Simulation summary

- Ti<sub>2</sub>Rh<sub>2</sub>In<sub>3</sub> in R-3m, #166: DFT-r2SCAN reflectance (450 nm) 48 %, reflectance (550 nm) 46 %, reflectance (633 nm) 52 %, reflectance (650 nm) 53 %
- Nb<sub>4</sub>O<sub>5</sub> in Cmmm, #65: DFT-r2SCAN net moment 0.00 μB per atom